Calculated properties

When Cu₂YBr₆ (C2/c) is calculated with r2SCAN+U+rVV10, the E_hull is 56 meV/atom and the ρ_calc is 4.40 g/cm3.

When TlLi₂IO₆ (R3) is calculated with r2SCAN, the E_hull is 19 meV/atom, the E_coh is 3.42 eV/atom, the ρ_calc is 6.61 g/cm3 and the spin-orbit-corrected formation energy per atom is -1.049 eV/atom.

When MgDyCsCl₆ (P312) is calculated with r2SCAN+rVV10 (remark: 4f levels left out), the E_hull is 43 meV/atom and the ρ_calc is 2.99 g/cm3.

We ran r2SCAN+rVV10 on Zn₂KCl₅ (P2₁/m) and found that its E_hull is 36 meV/atom, its E_coh is 2.98 eV/atom and its ρ_calc is 2.48 g/cm3.

We ran r2SCAN+rVV10 on BiAg₂NaI₆ (R3) and found that its E_hull is 34 meV/atom, its E_coh is 2.45 eV/atom, its ρ_calc is 5.64 g/cm3 and its spin-orbit-corrected formation energy per atom is -0.532 eV/atom.

When K₂CsBS₃ (Pmmn) is calculated with r2SCAN+rVV10, the E_hull is 43 meV/atom, the E_coh is 3.80 eV/atom and the ρ_calc is 2.47 g/cm3.

When CuSnB₂O₆ (P1̄) is calculated with r2SCAN, the E_hull is 47 meV/atom, the E_coh is 5.64 eV/atom, the ρ_calc is 5.15 g/cm3 and the spin-orbit-corrected formation energy per atom is -1.975 eV/atom.

We ran r2SCAN+rVV10 on ZrSe₃ (P2₁/m) and found that its E_hull is 0.0 meV/atom, its E_coh is 4.76 eV/atom and its ρ_calc is 5.66 g/cm3.

We ran r2SCAN+U on V3MoO6 (R3) and found that its E_hull is 14 meV/atom and its ρ_calc is 5.40 g/cm3.

We ran r2SCAN+rVV10 on PaOSeCl (R3m) and found that its E_hull is 0.0 meV/atom, its E_coh is 6.01 eV/atom, its ρ_calc is 6.90 g/cm3 and its spin-orbit-corrected formation energy per atom is -2.594 eV/atom.

We ran r2SCAN+rVV10 on ordered InAs₀.₅P₀.₅ (I4̄2d) and found that its E_hull is 2 meV/atom, its E_coh is 3.33 eV/atom and its ρ_calc is 5.21 g/cm3.

We ran r2SCAN+rVV10 on UCd₂Na₃Se₆ (C2/m) and found that its E_hull is 8 meV/atom, its E_coh is 3.54 eV/atom, its ρ_calc is 5.76 g/cm3 and its spin-orbit-corrected formation energy per atom is -1.192 eV/atom.

When ordered Sr₀.₅Ca₂.₅P₂ (C2/m) is calculated with r2SCAN+rVV10, the E_hull is 85 meV/atom, the E_coh is 3.98 eV/atom and the ρ_calc is 2.52 g/cm3.

When Cu₂CsBrCl₂ (P2₁/m) is calculated with r2SCAN+rVV10, the E_hull is 12 meV/atom, the E_coh is 3.32 eV/atom and the ρ_calc is 4.46 g/cm3.

We ran r2SCAN on NaScNbP₃O₁₂ (R3c) and found that its E_hull is 7 meV/atom, its E_coh is 5.87 eV/atom and its ρ_calc is 3.02 g/cm3.

We ran r2SCAN+U+rVV10 on InFe₂Br₈ (Cm) and found that its E_hull is 91 meV/atom and its ρ_calc is 4.24 g/cm3.